Computed values

1. CsHg2AuCl8 [#2]: r2SCAN+rVV10 EFG tensor eigenvalue V_zz for Cs -10.6 ×10²¹ V/m², EFG asymmetry parameter η at the Cs site 0.82, magnitude of C_Q(Cs) 0.880 MHz, highest-frequency Cs NQR line 0.175 MHz
2. HfPtSSe3 [Pm]: HSE06+D3(BJ) theoretical smallest direct gap 1.125 eV, hole conductivity effective mass (directional harmonic mean) 0.442 m0
3. AlInN2(010) [wurtzite (10-10)]/TeO3(01-12) interface: r2SCAN+rVV10 interfacial work of separation 1.96 J/m^2, smallest cross-interface atomic separation 2.00 Å, interface dipole potential step ΔV -3.74 eV
4. Ba3Bi2InO9 [P-3m1]: r2SCAN meta-GGA unscreened free-electron (Drude) plasma energy 2.68 eV, minimum Drude plasma frequency over polarization directions 1.76 eV, lowest plasmon energy ħω_pl 1.33 eV, threshold photon energy ħω_ib for interband absorption 2.61 eV, width of the transparency window above the plasmon 1.28 eV, solar energy absorption of an opaque layer 73 %
5. ZrPtSn [#216]: HSE06 hybrid DFT ε_inf 14.7, refractive index (RI) 3.84, birefringence Δn 0.000, below-gap reflectance 0.344, high-frequency polarizability α_∞ 12.7 Å³ per formula unit
6. Cs3Ag2I2Br3 [#139]: r2SCAN+rVV10 formation energy relative to the convex hull 68 meV atom⁻¹, atomisation energy per atom 2.88 eV per atom, mass per unit volume 4.33 g/cm3, ΔH_f (incl. SOC) -1.268 eV per atom
7. YZn2Ga [#38]: r2SCAN meta-GGA nearest-neighbour Zn–Zn distance 2.49 Å, first-neighbor distance r(Zn–Ga) 2.54 Å, first-neighbor distance r(Y–Ga) 2.96 Å, first-neighbor distance r(Y–Zn) 2.99 Å
8. K2NiRh2O6 [C2/m]: r2SCAN+U effective DOS N_v (T = 300 K) 2.3e+20 cm⁻³, separation of the two highest valence bands in the VBM spin channel 0.04 eV, energy distance to the opposite-spin VBM 0.35 eV
9. KLi4NbO5 [#2]: r2SCAN meta-GGA Fröhlich α (holes) 7.55, effective LO phonon energy ħω_LO 67 meV
10. Tl2Pb2Ge2O7 [#164]: r2SCAN meta-GGA EFG tensor eigenvalue V_zz for Tl 1.51 ×10²¹ V/m², EFG asymmetry parameter η at the Tl site 0.00, EFG tensor eigenvalue V_zz for Pb -36.2 ×10²¹ V/m², EFG asymmetry parameter η at the Pb site 0.00, EFG tensor eigenvalue V_zz for Ge 8.99 ×10²¹ V/m², EFG asymmetry parameter η at the Ge site 0.00
11. MnF2 [Pbcn]: r2SCAN+U magnetic moment 0.00 Bohr magnetons per atom
12. KAu(IO3)4 [#5], Cl dopant on an O site, Wyckoff position 4c at (0.12, 0.82, 0.4), chemical potentials set by the host's decomposition phases: r2SCAN with HSE06 band edges charge-state +1 formation energy (E_F at the VB maximum) -0.17 eV, charge-state 0 formation energy (E_F at the VB maximum) 2.45 eV, charge-state -1 formation energy (E_F at the VB maximum) 5.36 eV
13. VCrP [#189]: r2SCAN+SOC V orbital magnetic moment (spin quantization axis along c) -0.007 Bohr magnetons, m_orb(V) for M ∥ [120] -0.003 Bohr magnetons
14. Y2Pt5Si2 [#123]: r2SCAN meta-GGA heat of formation -1.17 eV per atom
15. Ca2WO5 [#14]: r2SCAN meta-GGA m_e* (DOS) 4.0 m0, electron effective density of states (Nc) at 300 K 2e+20 cm⁻³, CB1–CB2 separation 0.00 eV, hole effective mass m_p* 5.5 m0, hole density-of-states effective mass 5.2 m0, effective DOS N_v (T = 300 K) 3e+20 cm⁻³
16. ErAsTe [Pnma]: r2SCAN meta-GGA energy offset between the first and second valence bands 0.00 eV
17. CuAu-ordered Ga2SbAs [P-4m2], Ga vacancy: r2SCAN+rVV10 with HSE06 band edges (remark: further charges may be stable) ZPL position for hole capture by a center of charge -2 0.47 eV, Franck–Condon relaxation energy on hole trapping by the -2 charge state 0.15 eV, mean phonon energy E_ph for capture of a hole by the -2 charge state 16 meV, lower bound on the Huang–Rhys factor S for hole capture in charge state -2 8.9, classical barrier for nonradiative hole capture in charge state -2 0.18 eV, emission peak energy for radiative hole capture in charge state -2 0.32 eV
18. CaCu2As2 [#129]: WC electronic density of states near the Fermi level (within about 0.2 eV) 0.280 states/eV per atom
19. ScTaIr2 [Pm]: r2SCAN meta-GGA g(E_F) 0.49 per eV per atom
20. ordered Mg0.5Cd0.5Se0.75Te0.25 [#8], neutral Cd on the Mg site (site 1 of 2), 32-site supercell, all Δμ = 0 relative to the elemental phases: HSE06 hybrid DFT E_f 1.17 eV
21. Pmn21 Cu2HgSiSe4(010) on Fd-3m Si(111): r2SCAN+rVV10 smallest cross-interface atomic separation 2.26 Å
22. Sc2MgIn9 [#123]: r2SCAN meta-GGA EFG tensor eigenvalue V_zz for Sc -0.14 ×10²¹ V/m², EFG asymmetry parameter η at the Sc site 0.00, magnitude of C_Q(Sc) 0.754 MHz, highest-frequency Sc NQR line 0.162 MHz, EFG tensor eigenvalue V_zz for Mg 0.28 ×10²¹ V/m², EFG asymmetry parameter η at the Mg site 0.00
23. Cs4Mn3F10 [#139]: HSE06 hybrid DFT size of the largest magnetic moment inside any manganese atomic sphere 4.31 Bohr magnetons
24. Mg2Pd5Ag3Au2 [#8], under 5 GPa: WC electronic density of states near the Fermi level (within about 0.4 eV) 0.350 states/eV per atom
25. La8MgAl7O24 [Pm-3m]: r2SCAN meta-GGA heat of formation -3.52 eV per atom
26. MgNiRuIn [#216]: r2SCAN meta-GGA bulk modulus 141 GPa
27. HfSnTe4 [#156], periodic 2/2 multilayer: MACE-MPA-0 (machine-learned potential) (remark: doubtful: it relaxed to a cell whose proportions differ from the given one's by over 8%) average volume per atom 34.7 Å^3/atom
28. CaAg2In [#225]: r2SCAN meta-GGA CIE L* 91, color coordinate a* -3, color parameter b* 7, CIELAB chroma C* 7
29. Na2SnTeO6 [#14], (001)-oriented surface: r2SCAN meta-GGA (remark: may be polar) surface energy γ 1.53 J/m^2
30. Na4RhPu3S8 [#166]: r2SCAN meta-GGA m_e* (DOS) 0.79 m0, electron effective density of states (Nc) at 300 K 1.8e+19 cm⁻³, gap to the next-higher conduction band in the same spin channel 0.92 eV, exchange splitting between the conduction band minima of the two spin channels 0.10 eV, hole density-of-states effective mass 21 m0, effective DOS N_v (T = 300 K) 2.4e+21 cm⁻³
31. Ti5BSn3 [#193]: SevenNet-0 (machine-learned potential) bulk modulus 114 GPa
32. HfZr9In2 [#123]: Eliashberg theory (on r2SCAN's linear response, with PBEsol's spin-orbit correction) r2SCAN electronic specific heat coefficient γ, including any spin-orbit correction 37.06 mJ/(mol K²), r2SCAN superconducting critical temperature from the anisotropic Eliashberg equations with any spin–orbit coupling (SOC) correction applied 1.7 K, λ_ep 0.56, superconducting critical temperature T_c from the isotropic Eliashberg equations 1.7 K, superconducting gap variation across the Fermi surface (r2SCAN, SOC-corrected where applicable) 41 %, λ_L (clean limit) 89 nm